Calculated properties

tetragonal NiPd6Rh21 in P4mm was studied in PBE, where its unit cell volume equals 398.2 Å³ and its number of atoms in the cell equals 28.
Within r2SCAN, orthorhombic Al2Pt2Mg in Pmmn is found to have a cell volume V of 165.7 Å³ and a number of atoms in the cell of 10.